## As2 Ni1 O4 in P4_2/mbc, tetragonal
a study of an altermagnet's splitting in HSE06 (with r2SCAN+U's k-mesh correction) results
remark: from a coarse k-mesh
mean altermagnetic splitting in HSE06: 0.033 eV

## Ge3 S2 Se3 Sn2 in R3m, rhombohedral
DFT-r2SCAN results
lowest optical phonon at the zone centre (negative if imaginary): 33.23 cm⁻¹

## Cl7 Mo2 O2 Tl1 in Pmmn, orthorhombic
r2SCAN+U+rVV10 and HSE06 results
strongest infrared line: 1034 cm-1
strongest infrared line's intensity: 651 km/mol
total infrared intensity: 2234 km/mol
highest polar longitudinal frequency: 1050 cm-1

## Ba1 O6 Sn1 Te1 in P-31c, trigonal
r2SCAN shifted to the HSE06 gap results
refractive index at 589 nm (across c): 1.82
refractive index at 589 nm (along c): 1.79

## Sc1 Te4 in P4/mcc, tetragonal
r2SCAN+rVV10 results
mean Bader basin volume (Sc): 11.7 Å³
mean Bader basin volume (Te): 36.0 Å³

## Sc6 Se3 Si2 Te1 in C2/m, monoclinic
DFT-r2SCAN results
nearest neighbours (Sc–Si): 2.64 Å
nearest neighbours (Sc–Se): 2.68 Å
nearest neighbours (Sc–Te): 2.89 Å

## F2 H4 Ni1 O2 in C2/m, monoclinic
vdW-DF results
largest spin moment on one atom: 1.702 μB

## Au2 Cd1 Pb1 S3 Te1 in Cm, monoclinic
MVS results
remark: doubtful: the cell's symmetry or starting geometry may have kept it from a lower structure
density of states within about 0.2 eV of the Fermi level: 0.373 states/eV per atom

## La6 O12 Sb1(21-34) surface in R-3, rhombohedral, terminated by 2 O, with La6SbO8 beneath
DFT-r2SCAN results
outer atoms move out from slab middle (O): -0.16 Å

## Al3 Ca3 Nb1 O14 Si2 in P321, trigonal, positive charge carriers (holes)
HSE06+SOC results
remark: The holes are so heavy that they may hop rather than move in bands, which the calculation assumes
highest power factor over relaxation time (300 K): 15 ×10¹⁰ W/(m K² s)
highest power factor over relaxation time (600 K): 18 ×10¹⁰ W/(m K² s)
highest power factor over relaxation time (900 K): 18 ×10¹⁰ W/(m K² s)

## Au2 Sc1 Sr1 in Fm-3m, cubic
DFT-r2SCAN results
mean Bader charge (Sr): 1.33 e
mean Bader charge (Sc): 1.57 e
mean Bader charge (Au): -1.45 e

## Hf4 Rh3 Ti1 in Pmmm, orthorhombic
DFT-r2SCAN results
shear modulus: 55.1 GPa
Young's modulus: 149 GPa
Poisson ratio: 0.35
density: 12.5 g/cm³
hydrostatic bulk modulus: 162 GPa
universal anisotropy index: 0.16

## Au1 Ba1 In3(1 0 0) surface in I4mm, tetragonal, 4.7 Å thick film
r2SCAN+D3(BJ) results
work function: 3.60 eV

## ilmenite-type MnGeO3 in R-3
DFT-HSE06 results
calculated band gap: 3.55 eV

## As2 C4 F18 N2 Zn1 in P2_1/c, monoclinic
r2SCAN+rVV10 results
bulk modulus: 16 GPa

## Al3 Au1 Ge2 La3 in P-62m, hexagonal
DFT-r2SCAN results
interband ε2 (3 eV): 19
interband ε2 (5 eV): 7.1

## Ga1 Mn3 in I4/mmm, tetragonal
DFT-r2SCAN results
shear modulus: 50 GPa

## C1 Ge1 Nb1 V1 in P-3m1, trigonal
DFT-r2SCAN results
permittivity at 633 nm (ε1): -0.54
permittivity at 633 nm (ε2): 18

## amorphous B-C-H (28 at.% C and 17 at.% H, balance B, 2.052 g/cc)
r2SCAN+rVV10 results
remark: a learned potential made the glass
Cahill-Pohl minimum thermal conductivity at 300 K: 1.9 W/(m K)
Cahill-Pohl minimum thermal conductivity at high temperature: 3.4 W/(m K)
longitudinal speed of sound: 11.0 km/s
transverse speed of sound: 6.54 km/s

## MgIrZn, (110) film, about 9 Å thick
r2SCAN-L results
density of states within about 0.2 eV of the Fermi level: 0.573 states/eV per atom

## Ca2 Ge1 O4 in Pnma, orthorhombic, Cl dopant on an O site (ClO), 8d site (0.16, 0.54, 0.28)
r2SCAN with HSE06 band edges results
transition level above valence band (+1/-1): 3.97 eV
transition level below conduction band (+1/-1): 1.49 eV

## In2Ga3As5 in Cm
optB88-vdW results
calculated gap between filled and empty levels: 0.022 eV

## Br8 Na6 Zn1(1 0 0) surface in Fm-3m, cubic
r2SCAN+rVV10 results
surface energy: 0.22 J/m²

## F1 La1 O3 Si1 in P-62c, hexagonal, T/K = 600
DFT-r2SCAN results
cubic forces at classical thermal displacements percent of harmonic: 20
four phonon percent of heat carrying phonons scattering: 17
tunnelling percent of conductivity: 44